{"compound": "Ag2ZnSnS4(001) with a ZnSe(100) overlayer", "method": "r²SCAN+rVV10 with HSE06 band edges", "valence band discontinuity ΔE_v (positive if higher in ZnSe) [eV]": 0.929, "conduction band discontinuity ΔE_c (positive if higher in ZnSe) [eV]": 1.95}
{"compound": "B2CS", "space_group": "I-42d", "system": "300 K", "method": "r²SCAN", "phonon thermal conductivity [W/m-K]": 140, "κ_lat without phonon-isotope scattering [W/m-K]": 160, "polycrystalline lattice thermal conductivity (100 nm grain size) [W/m-K]": 52, "lattice contribution to the thermal diffusivity [mm²/s]": 58, "C_V [MJ/(m³ K)]": 2.36, "anharmonic phonon line width in % of frequency (heat-capacity-weighted average)": 0.15}